Calculated properties

r2SCAN predicts that NiMg2CaBa (P4/mmm) has an interband ε2 (0.5 eV) of 32, an interband ε2 (0.75 eV) of 21, an interband ε2 (1 eV) of 17, an interband ε2 (1.25 eV) of 14, an interband ε2 (1.5 eV) of 14 and an interband ε2 (2 eV) of 15.
r2SCAN+rVV10 gives La4SbP2Se (P2/m) an interband ε2 (0.5 eV) of 1.4, an interband ε2 (0.75 eV) of 0.60, an interband ε2 (1 eV) of 0.76, an interband ε2 (1.25 eV) of 1.5, an interband ε2 (1.5 eV) of 3.3 and an interband ε2 (2 eV) of 6.2.
r2SCAN gives WTa (Imma) an interband ε2 (3 eV) of 18 and an interband ε2 (5 eV) of 17.
r2SCAN predicts that GaCu2Ti3 (P4/mmm) has an interband ε2 (0.5 eV) of 65, an interband ε2 (0.75 eV) of 42, an interband ε2 (1 eV) of 28, an interband ε2 (1.25 eV) of 26, an interband ε2 (1.5 eV) of 19 and an interband ε2 (2 eV) of 16.
r2SCAN predicts that WPt2 (I4/mmm) has an interband ε2 (0.5 eV) of 98, an interband ε2 (0.75 eV) of 65, an interband ε2 (1 eV) of 54, an interband ε2 (1.25 eV) of 44, an interband ε2 (1.5 eV) of 37 and an interband ε2 (2 eV) of 24.
r2SCAN predicts that Hf3SrN4 (P63/mmc) has an interband ε2 (0.5 eV) of 11, an interband ε2 (0.75 eV) of 5.7, an interband ε2 (1 eV) of 28, an interband ε2 (1.25 eV) of 16, an interband ε2 (1.5 eV) of 11 and an interband ε2 (2 eV) of 2.0.
r2SCAN predicts that TaZr5C6 (C2/m) has an interband ε2 (3 eV) of 12 and an interband ε2 (5 eV) of 11.
r2SCAN predicts that ZnCuTi2 (P4/mmm) has an interband ε2 (3 eV) of 10 and an interband ε2 (5 eV) of 9.2.
r2SCAN gives Sn2CuNiLa (P4/nmm) an interband ε2 (3 eV) of 11 and an interband ε2 (5 eV) of 8.6.
r2SCAN predicts that Sn3GaIr4La2 (P-4m2) has an interband ε2 (0.5 eV) of 36, an interband ε2 (0.75 eV) of 40, an interband ε2 (1 eV) of 30, an interband ε2 (1.25 eV) of 28, an interband ε2 (1.5 eV) of 23 and an interband ε2 (2 eV) of 17.
r2SCAN predicts that PtRhNiCr (Pmmm) has an interband ε2 (3 eV) of 17 and an interband ε2 (5 eV) of 5.9.
r2SCAN predicts that eta-Ni3W3C has an interband ε2 (3 eV) of 19 and an interband ε2 (5 eV) of 11.